Computed values

formula & space group & theory & remark & result & measured \\
\hline
NpLiRbSe$_3$ & P2$_1$/m, #11 & r2SCAN+rVV10 & - & electron density-of-states effective mass 12 m_e; effective density of states in the conduction band at 300 K 1e+21 cm⁻³; gap to the next-higher conduction band in the same spin channel 0.08 eV; hole mass 2.5 m_e; DOS effective mass m*$_{DOS}$ (holes) 4.2 m_e; valence band effective density of states N$_v$ at 300 K 2.1e+20 cm⁻³ & - \\
Cu$_2$PtSc$_2$ & Immm, #71 & r²SCAN & - & ε″ (interband, 3 eV) 13; ε″ (interband, 5 eV) 7.8 & - \\
Pb4S3Se & R3m & PET-OMAD-S (machine-learned potential) & - & lowest optical phonon frequency at Γ (imaginary shown as negative) 38.11 cm⁻¹ & - \\
LiH(100) with a Pt$_3$Te$_4$(0001) overlayer & - & r2SCAN+rVV10 & this method failed a lab check: work of separation & ideal work of separation 0.291 J/m² & - \\
Hg3Te2S & Cmc21 & r2SCAN+SOC & The undoped crystal's own electrons and holes change the coefficient by 10 μV/K or more up to 10¹⁹ per cm³ at 300 K, up to 10²⁰ at 600 K and up to 10²⁰ at 900 K, and the second set's often at heavier doping and lower temperature too. Those values, of which some even have their sign reversed, hang on the gap, and on giving electrons and holes the same relaxation time. r2SCAN usually makes a gap too narrow & S (undoped, 300 K) -82 μV/K; S (undoped, 600 K) -76 μV/K; S (undoped, 900 K) -72 μV/K & - \\
glaucochroite (MnCaSiO$_4$) & - & r2SCAN+U & - & E$_{hull}$ 0.0 meV per atom; crystallographic density D$_x$ 3.47 g cm⁻³ & density = 3.441 g/cm³ (glaucochroite, X-ray) \\
BiY$_3$O$_6$ & Cmc2$_1$, #36 & r²SCAN & - & VB1–VB2 splitting 0.72 eV & - \\
Fe$_6$O$_5$F$_7$ & C2, #5 & r2SCAN+U & - & average Bader volume per Fe atom 8.1 Å^3; average Bader volume per O atom 13.4 Å^3; average Bader volume per F atom 12.3 Å^3 & - \\
InPd$_8$ & I4/mmm, #139 & r²SCAN & - & crystallographic density D$_x$ 11.61 g cm⁻³; energy relative to competing phases -1 meV per atom; cohesive energy (E$_{coh}$) 4.14 eV atom⁻¹; total DOS at the Fermi energy 1.20 per eV per atom & - \\
Pd$_{14}$CrV & P4/mmm, #123 & r²SCAN & - & N(E$_F$) 1.23 per eV per atom & - \\
Cs2MgZnAs2 & Ibam & r2SCAN+rVV10 & - & V/N 28.8 Å³/atom & - \\
Ca2YSc & P4mm & r²SCAN & - & optical absorption per unit volume of a small spherical particle in water between 400 and 700 nm 42 μm²/μm³; optical absorption per unit volume of a small spherical particle in water between 700 and 1350 nm 5.6 μm²/μm³ & - \\
Sc2Ir5Ge & Pbam & r²SCAN & - & wavelength of the reflectance dip 690 nm; reflectivity at the dip 50 % & - \\
Ga$_4$IrNi$_3$Y$_2$ & P$\bar{4}$m2, #115 & r²SCAN & - & reflectivity at 450 nm 51 %; reflectivity at 550 nm 55 %; reflectivity at 633 nm 58 %; reflectivity at 650 nm 58 % & - \\
(NH$_4$)$_2$CO$_3$·H$_2$O & Pnma, #62 & r2SCAN+rVV10 shifted to the HSE06 gap & - & index of refraction for a-polarized light (589 nm) 1.51; index of refraction for b-polarized light (589 nm) 1.42; c-axis refractive index at 589 nm 1.51 & - \\
AlPd$_6$Mg$_5$ & Immm, #71 & r²SCAN & - & formation energy -0.76 eV atom⁻¹ & - \\